First-principles data

With r2SCAN and r2SCAN+rVV10, we obtain for Ag2SnSiTe4 (Fmm2) an optical permittivity ε_opt of 12.9, an ionic contribution to the dielectric constant of 5.40, a refractive index (RI) of 3.59, a birefringence magnitude of 1.384, a R (below Eg) of 0.319 and a clamped-ion polarisability of 47.5 Å³ per formula unit. With HSE06, we obtain for Rb2PdSe2 (No. 71) an optical permittivity ε_opt of 5.51, a refractive index (RI) of 2.35, a birefringence magnitude of 0.966, a R (below Eg) of 0.162 and a clamped-ion polarisability of 20.7 Å³ per formula unit.